Compound & Symmetry & System & Theory & Lattice strain perpendicular to the (001) planes [%] \\
\hline
tetragonal B$_{2}$NP & P$\bar{4}$m2, tetragonal & (001) in-plane biaxial strain of +1% & DFT-r2SCAN & -0.429 \\